Computed values

According to r²SCAN, Fe3Ni12Ge in P4/mmm has a minimum Ni–Ni interatomic distance of 2.47 angstrom, a minimum Fe–Ni interatomic distance of 2.48 angstrom and a minimum Ni–Ge interatomic distance of 2.49 angstrom. According to HSE, Rb2SnCl2F2 in I4/mmm has a calculated smallest valence-to-conduction band separation at the same k-point of 3.16 eV, a calculated band gap with SOC of 3.01 eV and a calculated minimum direct band gap with spin-orbit coupling of 3.01 eV. At the r²SCAN level, fluorite-type LuH2 shows an average Lu Bader charge of 1.68 e and an average H Bader charge of -0.84 e. At the r²SCAN level, Pt shows an elastic tensor component C44 of 62.80 GPa, a VRH Poisson's ratio of 0.406, a longitudinal wave velocity of the polycrystalline aggregate of 4.052 km s⁻¹, a transverse sound velocity v_t of the polycrystalline aggregate of 1.609 km s⁻¹ and a θ_D from the mean sound velocity of 218.4 K. In the lab, it shows a C44 of 76.5 GPa (fcc), a Poisson's ratio of 0.39, a longitudinal speed of sound of 4.08 km/s (ultrasonic), a transverse speed of sound of 1690 m/s, or 1.69 km/s (fcc) and a Debye temperature of 230 K (moderate-temperature value). At the r²SCAN level, Ti12ZnIn3 in P4/mmm shows a Ti 3d partial density of states at the Fermi level per eV per Ti atom of 0.70, a Zn 3d partial density of states at the Fermi level per eV per Zn atom of 0.020, an In 5s partial density of states at the Fermi level per eV per In atom of 0.016 and an In 5p partial density of states at the Fermi level per eV per In atom of 0.19. According to r²SCAN, SrIrSi3 in I4mm (remark: metallic, and in good metals electrons carry most of the heat) has a B/G of 1.97, a speed of longitudinal sound waves of 5.33 km s⁻¹, a S-wave velocity V_S of 2.93 km s⁻¹, a Debye-averaged speed of sound of 3.27 km s⁻¹, a Debye temperature θ_D of 370 K and a theoretical minimum κ_L of 0.90 W/m-K. At the r²SCAN level, ordered Sn0.125Si0.875 in R3 (remark: metallic, and in good metals electrons carry most of the heat; the lattice part leaves out scattering by electrons, so may be too high) shows a lowest optical phonon frequency at Γ (imaginary shown as negative) of 109.8 cm⁻¹, a directionally averaged lattice thermal conductivity κ_L at 300 K of 14.72 W/m-K, a κ_ph(300 K) perpendicular to the c axis of 13.51 W/m-K, a lattice thermal conductivity parallel to c (300 K) of 17.14 W/m-K and an average lattice thermal conductivity of the isotopically pure crystal at 300 K of 15.41 W/m-K. According to r²SCAN, Cs2PbCl2At2 in I4/mmm (-1% uniaxial strain along [110]) has a lowest optical phonon frequency at Γ (imaginary shown as negative) of 21.57 cm⁻¹, a ⟨ε_∞⟩ of 3.682 and a static refractive index n(0) averaged over directions of 1.919.